r²SCAN gives the (1 0 1) facet of Co4 Ge1 Mn3 (space group I4/mmm, #139) (terminated by Ge over Co and, on the other side, terminated by Co over Mn, Co, Mn, Co and Mn) an average surface energy of 2.48 J m⁻² and a mean direction-averaged surface stress (tensile positive) of -0.4 N/m.

r²SCAN predicts that the (1 1 1) facet of UAl2 (uranium dialuminide) (space group Fd-3m, #227) (terminated by 3 Al over U and, on the other side, terminated by U over Al) has an average surface energy of 1.42 J m⁻² and a mean direction-averaged surface stress (tensile positive) of 1.5 N/m.

r²SCAN gives the (1 0 1) facet of Al8 Cu4 U1 (space group I4/mmm, #139) (terminated by Al over Cu2Al2 and, on the other side, terminated by Al over UCu2Al2) an average surface energy of 1.36 J m⁻² and a mean direction-averaged surface stress (tensile positive) of 1.6 N/m.

r²SCAN gives the (10-11) facet of C1 O1 Zr6 (space group P-31c, #163) (terminated by Zr over Zr, Zr and Zr and, on the other side, terminated by Zr over O) an average surface energy of 1.91 J m⁻² and a mean direction-averaged surface stress (tensile positive) of 1.6 N/m.

r²SCAN predicts that the (01-15) facet of ordered ScTe0.5Se0.5 (space group R3m, #160) (terminated by Sc over ScSe and, on the other side, terminated by Te over ScSe) has an average surface energy of 0.61 J m⁻² and a mean direction-averaged surface stress (tensile positive) of 1.7 N/m.

r²SCAN+rVV10 gives the (110) surface of In3AlSb4 (space group I-42m) (ending in Sb over 2 In and, on the other side, ending in InAlSb2 over Sb) an average surface energy of 0.60 J m⁻² and a mean direction-averaged surface stress (tensile positive) of 0.5 N/m.

r²SCAN predicts that the (103) surface of CuIn2AsS2 (space group I-4m2) (ending in half a plane of In over S and, on the other side, ending in half a plane of In over Cu, In and S) has an average surface energy of 0.60 J m⁻² and a mean direction-averaged surface stress (tensile positive) of 0.9 N/m.

r²SCAN+rVV10 predicts that the (1 0 0) facet of Mn1 Sn4 Te5 (space group I4, #79) (terminated by Sn over Te and, on the other side, terminated by SnTe over MnTe) has an average surface energy of 0.39 J m⁻² and a mean direction-averaged surface stress (tensile positive) of -0.2 N/m.

r²SCAN gives the (1 1 6) facet of As1 Ca1 Pt1 (space group I41md, #109) (terminated by As over Ca and, on the other side, terminated by Pt over Ca) an average surface energy of 0.85 J m⁻² and a mean direction-averaged surface stress (tensile positive) of 0.4 N/m.

r²SCAN gives the (0001) surface of Ti2ZnN (space group P63/mmc) (ending in Ti over N and, on the other side, ending in Zn over Ti) an average surface energy of 1.97 J m⁻² and a mean direction-averaged surface stress (tensile positive) of 2.0 N/m.

r²SCAN predicts that the (111) surface of BaSrMg2 (space group Fm-3m) (ending in Mg over Ba and, on the other side, ending in Sr over Mg) has an average surface energy of 0.56 J m⁻² and a mean direction-averaged surface stress (tensile positive) of 0.1 N/m.

r²SCAN predicts that the (10-11) facet of Ba3 Ir1 O6 Sr1 (space group R-3c, #167) (terminated by a half layer of Ba over O) (remark: The ionisation energy lies outside the usual range, so it may be wrong) has an average surface energy of 1.13 J m⁻² and a mean direction-averaged surface stress (tensile positive) of -0.1 N/m.

r²SCAN predicts that the (1 0 0) facet of Ga2 Ru1 Sc3 (space group P4/mmm, #123) (terminated by 3 Sc over RuGa2 and, on the other side, terminated by RuGa2 over 3 Sc) has an average surface energy of 1.93 J m⁻² and a mean direction-averaged surface stress (tensile positive) of 1.1 N/m.

r²SCAN predicts that the (0 0 1) facet of Pd2 Pu1 Si2 (space group I4/mmm, #139) (terminated by Pu over Si and, on the other side, terminated by Si over 2 Pd) has an average surface energy of 1.73 J m⁻² and a mean direction-averaged surface stress (tensile positive) of 0.1 N/m.

r²SCAN predicts that the (1 0 1) facet of Mn7 Pd9 (space group I4/mmm, #139) (terminated by Mn2Pd2 over 2 Pd and, on the other side, terminated by 2 Pd over 2 Mn) has an average surface energy of 1.82 J m⁻² and a mean direction-averaged surface stress (tensile positive) of 1.0 N/m.

r²SCAN predicts that the (1 0 0) facet of Co1 Ga2 Mn1 (space group P4/mmm, #123) (terminated by 2 Ga over MnCo and, on the other side, terminated by MnCo over 2 Ga) has an average surface energy of 1.83 J m⁻² and a mean direction-averaged surface stress (tensile positive) of 1.5 N/m.